Simulation summary

We ran r²SCAN on MnCr<sub>2</sub>TaO<sub>8</sub> [Cm, No. 8] and found that its mean distance d<sub>avg</sub> of the 6 nearest atoms from the Ta site is 1.979 Å.